First-principles data

| Compound | Symmetry | System | Method | Remark | Result | expt. |
|---|---|---|---|---|---|---|
| BaFeF4 | Cmc2_1 | lattice parameters and atomic positions from r2SCAN+rVV10 | HSE | on the structure from r²SCAN+rVV10 | optical dielectric constant 2.40 | - |
| Ba2LaFeO6 | Fm-3m | - | HSE | - | optical dielectric constant 5.99; refractive index 2.45; Δn 0.000; reflectance in the transparent region below the gap 0.176; electronic polarizability 22.1 Å³ per formula unit | - |
| ordered Hf0.75Zr0.25O2 | P-1 | - | r²SCAN | - | optical dielectric constant 4.62; wavenumber of the lowest optical phonon at the Γ point 88 cm⁻¹; highest Γ-point phonon frequency including LO–TO splitting 806 cm⁻¹ | - |
| CdCl2-type CoCl2 | R-3m | - | HSE | - | optical dielectric constant 3.41; refractive index 1.85; Δn 0.192; reflectance in the transparent region below the gap 0.089; electronic polarizability 6.67 Å³ per formula unit | refractive index = 1.51 (at 630 nm) |
| C18H10Ca2CuO14 | P-1 | - | HSE | - | optical dielectric constant 2.88; refractive index 1.70; Δn 0.274; reflectance in the transparent region below the gap 0.067; electronic polarizability 41.8 Å³ per formula unit | - |
| ordered Ba0.5Ca0.5O2 | P4/mmm | - | r²SCAN | - | optical dielectric constant 3.31; wavenumber of the lowest optical phonon at the Γ point -251 cm⁻¹; highest Γ-point phonon frequency including LO–TO splitting 943 cm⁻¹ | - |
| LiTa3O8 | P2_1/c | - | HSE | - | optical dielectric constant 4.40; refractive index 2.10; Δn 0.063; reflectance in the transparent region below the gap 0.125; electronic polarizability 17.4 Å³ per formula unit | - |
| KTiO(NO3)3 | P2_1 | - | r²SCAN | - | optical dielectric constant 2.70 | - |
| Zn2FeCr3O8 | R-3m | - | HSE | - | optical dielectric constant 4.47; refractive index 2.11; Δn 0.014; reflectance in the transparent region below the gap 0.128; electronic polarizability 18.7 Å³ per formula unit | - |
| Bi6TiV2O16 | C2 | - | r²SCAN | - | optical dielectric constant 5.44; phonon contribution to the static permittivity 34.8; refractive index 2.33; Δn 0.070; reflectance in the transparent region below the gap 0.160; electronic polarizability 51.8 Å³ per formula unit | - |
| P2TeS6 | R3 | - | r2SCAN and r2SCAN+rVV10 | - | optical dielectric constant 7.79; phonon contribution to the static permittivity 15.3; refractive index 2.79; Δn 0.742; reflectance in the transparent region below the gap 0.223; electronic polarizability 35.2 Å³ per formula unit | - |
| Ba2CaB6O12 | R-3c | - | r²SCAN | - | optical dielectric constant 2.74; phonon contribution to the static permittivity 4.26; refractive index 1.66; Δn 0.117; reflectance in the transparent region below the gap 0.061; electronic polarizability 23.0 Å³ per formula unit | - |
| Er2Ru2O7 | Fd-3m | - | PBEsol+U | - | optical dielectric constant 7.17; phonon contribution to the static permittivity 12.8; refractive index 2.68; Δn 0.000; reflectance in the transparent region below the gap 0.208; electronic polarizability 20.4 Å³ per formula unit | - |
| KGdTe2 | R-3m | - | HSE | - | optical dielectric constant 5.81; refractive index 2.41; Δn 0.370; reflectance in the transparent region below the gap 0.171; electronic polarizability 20.9 Å³ per formula unit | - |
| Zn3V4(PO4)6 | P-1 | - | HSE | - | optical dielectric constant 3.28; refractive index 1.81; Δn 0.046; reflectance in the transparent region below the gap 0.083; electronic polarizability 42.0 Å³ per formula unit | - |
| B1 PbTe | - | - | HSE06+D3 | - | optical dielectric constant 24.1 | electronic permittivity = 32.8 |
| CsH | Cmcm | - | r2SCAN and r2SCAN+rVV10 | - | optical dielectric constant 3.24; phonon contribution to the static permittivity 6.07; refractive index 1.80; Δn 0.010; reflectance in the transparent region below the gap 0.082; electronic polarizability 5.76 Å³ per formula unit | CsH (Fm-3m): refractive index = 1.28 (at 589 nm) |
| BaCaV2O7 | Pnma | - | HSE | - | optical dielectric constant 3.31; refractive index 1.82; Δn 0.044; reflectance in the transparent region below the gap 0.084; electronic polarizability 17.2 Å³ per formula unit | - |
| Pb7Br2F12 | P-6 | - | HSE | - | optical dielectric constant 3.71; refractive index 1.93; Δn 0.056; reflectance in the transparent region below the gap 0.100; electronic polarizability 42.2 Å³ per formula unit | - |
| MgFeV(P2O7)2 | P1 | - | r2SCAN+U and HSE06 | - | optical dielectric constant 2.86; phonon contribution to the static permittivity 4.50; refractive index 1.69; Δn 0.082; reflectance in the transparent region below the gap 0.066; electronic polarizability 23.7 Å³ per formula unit | - |
| TiNb2O6 | P321 | - | PBEsol+U | - | optical dielectric constant 7.10; wavenumber of the lowest optical phonon at the Γ point -229 cm⁻¹; highest Γ-point phonon frequency including LO–TO splitting 792 cm⁻¹ | - |
| CaSO4 | P6_422 | - | HSE | - | optical dielectric constant 2.28; refractive index 1.51; Δn 0.061; reflectance in the transparent region below the gap 0.041; electronic polarizability 6.31 Å³ per formula unit | refractive index = 1.505 (soluble anhydrite); CaSO4 (anhydrite, Cmcm): electronic permittivity = 2.5 (polycrystal, optical frequencies), size of the birefringence = 0.044 (at 589 nm, gamma minus alpha) |
| ZnGeAsP | I2_12_12_1 | - | r²SCAN | - | optical dielectric constant 11.8; phonon contribution to the static permittivity 1.63; refractive index 3.43; Δn 0.052; reflectance in the transparent region below the gap 0.301; electronic polarizability 15.8 Å³ per formula unit | - |
| double perovskite Bi2NiMnO6 | P2_1/c | - | HSE | - | optical dielectric constant 7.32; refractive index 2.71; Δn 0.087; reflectance in the transparent region below the gap 0.212; electronic polarizability 18.8 Å³ per formula unit | - |
| BaVWO6 | C2 | - | r2SCAN+U and HSE06 | has imaginary modes | optical dielectric constant 4.07; refractive index 2.02; Δn 0.355; reflectance in the transparent region below the gap 0.114; electronic polarizability 16.0 Å³ per formula unit; highest polar LO phonon frequency 806 cm⁻¹ | - |
| Ca2ScNbO6 | P21/c | - | r²SCAN | - | optical dielectric constant 4.53; phonon contribution to the static permittivity 31.5; refractive index 2.13; Δn 0.021; reflectance in the transparent region below the gap 0.130; electronic polarizability 15.7 Å³ per formula unit | - |
| CuV(PO4)2 | P21/m | - | r2SCAN and HSE06 | - | optical dielectric constant 3.68; phonon contribution to the static permittivity 6.06; refractive index 1.92; Δn 0.145; reflectance in the transparent region below the gap 0.099; electronic polarizability 15.2 Å³ per formula unit | - |
| Sr2CuO2(CO3) | I4/m | - | r2SCAN and HSE06 | - | optical dielectric constant 3.50; phonon contribution to the static permittivity 8.52; refractive index 1.87; Δn 0.128; reflectance in the transparent region below the gap 0.092; electronic polarizability 12.4 Å³ per formula unit | - |
| CdZnTeSe | Cc | - | r2SCAN and r2SCAN+rVV10 | - | optical dielectric constant 7.17; phonon contribution to the static permittivity 3.14; refractive index 2.68; Δn 0.034; reflectance in the transparent region below the gap 0.208; electronic polarizability 18.0 Å³ per formula unit | - |
| Sr4MgSi2N6 | Fddd | - | HSE | - | optical dielectric constant 4.51; refractive index 2.12; Δn 0.034; reflectance in the transparent region below the gap 0.129; electronic polarizability 25.8 Å³ per formula unit | - |
| RuO(SO4) | C2/c | - | r2SCAN and HSE06 | - | optical dielectric constant 9.14; phonon contribution to the static permittivity 13.0; refractive index 3.02; Δn 2.596; reflectance in the transparent region below the gap 0.253; electronic polarizability 14.0 Å³ per formula unit | - |
| Rb2W2O7 | P2_1/c | - | r²SCAN | - | optical dielectric constant 3.73; phonon contribution to the static permittivity 10.2; refractive index 1.93; Δn 0.242; reflectance in the transparent region below the gap 0.101; electronic polarizability 19.4 Å³ per formula unit | - |